First-principles data

We ran DFT-r2SCAN on VTaCu6S8 [P-4m2] and found that its formation energy is -0.74 eV atom⁻¹.

We ran DFT-r2SCAN on InRuCaGe2 [C2/m] and found that its formation energy is -0.42 eV atom⁻¹.

When MgTeO4 [Pnc2] is calculated with DFT-r2SCAN, the formation energy is -1.75 eV atom⁻¹.

We ran LAK on Ca3ZnN2O [P4/mmm] (remark: doubtful: it includes the strain energy of another functional's geometry) and found that its formation energy is -1.52 eV atom⁻¹.

When AlMnV6 [Pm-3] is calculated with DFT-r2SCAN, the formation energy is -0.14 eV atom⁻¹.

We ran r2SCAN+U on Mn2La2RbO7 [I4/mmm] and found that its formation energy is -2.71 eV atom⁻¹.

When In3AgAs2Se2 [P-4m2] is calculated with DFT-r2SCAN, the formation energy is -0.45 eV atom⁻¹.

We ran DFT-r2SCAN on Zr8C4O [P-4m2] and found that its formation energy is -1.07 eV atom⁻¹.

We ran DFT-PBEsol on Pb2ZrBaO6 [P4mm] and found that its formation energy is -2.12 eV atom⁻¹.

We ran r2SCAN+U on ZrMn3Ba4O12 [R-3m] and found that its formation energy is -2.85 eV atom⁻¹.

When BiCa3O6 [R-3] is calculated with BLYP, the formation energy is -2.27 eV atom⁻¹.

When C10H8N2O4S [P-1] is calculated with r2SCAN+rVV10, the formation energy is -0.19 eV atom⁻¹.

We ran OFR2 on Sn7Ru3 [Im-3m] and found that its formation energy is -0.19 eV atom⁻¹.

When ordered AgIn0.5Ga0.5O2 [R-3m] (2 + 2 superlattice) is calculated with DFT-PBEsol, the formation energy is -1.14 eV atom⁻¹.

We ran r2SCAN+rVV10 on CsTlAgTe2 [C2/m] and found that its formation energy is -0.50 eV atom⁻¹.

When Mn3VP6O24 [R3] is calculated with r2SCAN+U, the formation energy is -2.17 eV atom⁻¹.